Calculations on the neutral Sc vacancy (V_Sc) in Sc2FePt (Fm-3m, #225) (32-atom simulation cell) with DFT-PBEsol yield an electronic density of states near the Fermi level (within about 0.4 eV) of 0.784 states/eV per atom.

Calculations on Ta3P5 (Cmcm, #63) with vdW-DF-cx yield an electronic density of states near the Fermi level (within about 0.4 eV) of 0.539 states/eV per atom.

Calculations on Y6Si3Te2S (C2/m) with WC yield an electronic density of states near the Fermi level (within about 0.4 eV) of 0.319 states/eV per atom.

Calculations on Ti4S3SeTe4 (P3m1, #156) (in the unit cell of Mo4S3SeTe4) with r2SCAN+rVV10 (remark: doubtful) yield an electronic density of states near the Fermi level (within about 0.4 eV) of 0.722 states/eV per atom.

With DFT-r2SCAN, we obtain for As replacing N (As_N) (site 2 of 2) in MgSc3N (P1, #1) (sublattice concentration 1/6) an electronic density of states near the Fermi level (within about 0.4 eV) of 0.873 states/eV per atom.

With DFT-HSE06, we obtain for P replacing S (P_S) in UOS (uranium oxysulphide) (P4/nmm, #129) (sublattice concentration 1/8) (remark: doubtful) an electronic density of states near the Fermi level (within about 0.4 eV) of 0.239 states/eV per atom and a spin polarization ratio near the Fermi energy of 81.77 %.

With HSE12, we obtain for Cs4PtO4 (I4/m, #87) an electronic density of states near the Fermi level (within about 0.4 eV) of 0.008 states/eV per atom.

With r2SCAN+SOC, we obtain for Sc2PdZn (Immm, #71) an electronic density of states near the Fermi level (within about 0.4 eV) of 0.629 states/eV per atom.

Calculations on a neutral Te antisite on the Ti site (Te_Ti) in Ti3Te (Pm-3n, #223) (32-atom simulation cell) with r2SCAN+SOC yield an electronic density of states near the Fermi level (within about 0.4 eV) of 1.071 states/eV per atom.

Calculations on YSnSb2 (P4/mmm, #123) with DFT-HSE06 yield an electronic density of states near the Fermi level (within about 0.4 eV) of 0.403 states/eV per atom.

Calculations on Au replacing Cu (Au_Cu) in L21 HfCu2Al (sublattice concentration 1/16) with r2SCAN+SOC yield an electronic density of states near the Fermi level (within about 0.4 eV) of 0.280 states/eV per atom.

With DFT-r2SCAN, we obtain for K replacing Ba (K_Ba) in BaTaSe3 (P6_3/mmc, #194) (sublattice concentration 1/6) an electronic density of states near the Fermi level (within about 0.4 eV) of 0.207 states/eV per atom.

Calculations on ReAl12 (Im-3) with r2SCAN-L yield an electronic density of states near the Fermi level (within about 0.4 eV) of 0.246 states/eV per atom.

With DFT-r2SCAN, we obtain for the neutral Ta vacancy (V_Ta) (next to 12 Co, 2 Nb and 2 Ta) in TiTa2NbCo8 (Pmm2, #25) (24-atom simulation cell) an electronic density of states near the Fermi level (within about 0.4 eV) of 1.133 states/eV per atom, a spin polarization ratio near the Fermi energy of -15.00 %, a total spin moment per cell of 20.08 μ_B and a maximum local spin moment of 1.578 μ_B.

With DFT-PBEsol, we obtain for the neutral Ni vacancy (V_Ni) (site 1 of 5) in MnNi14As (P4/mmm, #123) (32-atom simulation cell) an electronic density of states near the Fermi level (within about 0.4 eV) of 1.335 states/eV per atom, a spin polarization ratio near the Fermi energy of -33.03 % and a maximum local spin moment of 3.001 μ_B.

With HISS, we obtain for Mn2FeIr2CoAlGa (P-4m2, #115) (superlattice, 2/2 stacking) (remark: doubtful: the cell's symmetry or starting geometry may have kept it from a lower structure) an electronic density of states near the Fermi level (within about 0.4 eV) of 0.298 states/eV per atom and a spin polarization ratio near the Fermi energy of -15.69 %.

Calculations on WAl (P4/nmm, #129) with DFT-HSE06 yield an electronic density of states near the Fermi level (within about 0.4 eV) of 0.334 states/eV per atom.

With optB88-vdW, we obtain for MoWPt4Co2 (Amm2, #38) (superlattice, 1/1 stacking) an electronic density of states near the Fermi level (within about 0.4 eV) of 0.984 states/eV per atom, a spin polarization ratio near the Fermi energy of -11.85 % and a maximum local spin moment of 0.418 μ_B.

Calculations on neutral interstitial H (H_i) in VRh6Al (P4/mmm, #123) (32-atom simulation cell) with rMS-RPBEl yield an electronic density of states near the Fermi level (within about 0.4 eV) of 0.722 states/eV per atom.

With BEEF-vdW, we obtain for Zr5Al3 (I4/mcm, #140) (uniaxial strain ∥ [001]: -2.25%) (remark: doubtful: the average over energy may be far from the value at the Fermi level itself, and can even change the other way) an electronic density of states near the Fermi level (within about 0.4 eV) of 1.116 states/eV per atom.

With DFT-r2SCAN, we obtain for Ba6MgZn2In3 (Immm, #71) an electronic density of states near the Fermi level (within about 0.4 eV) of 0.740 states/eV per atom.

With DFT-PBEsol, we obtain for Fe replacing Co (Fe_Co) (site 6 of 6) in Ru3IrCo3 (P3m1, #156) (5.56% Fe doping) an electronic density of states near the Fermi level (within about 0.4 eV) of 1.077 states/eV per atom, a spin polarization ratio near the Fermi energy of -9.76 %, a total spin moment per cell of 26.26 μ_B and a maximum local spin moment of 2.305 μ_B.

Calculations on Sb replacing Te (Sb_Te) in Pd2MnTe4 (I4_1/amd, #141) (sublattice concentration 1/16) with vdW-DF-cx yield an electronic density of states near the Fermi level (within about 0.4 eV) of 0.642 states/eV per atom, a spin polarization ratio near the Fermi energy of -12.86 %, a total spin moment per cell of 10.36 μ_B and a maximum local spin moment of 3.231 μ_B.

With WC, we obtain for Sc4As3S (Cmmm, #65) an electronic density of states near the Fermi level (within about 0.4 eV) of 0.273 states/eV per atom.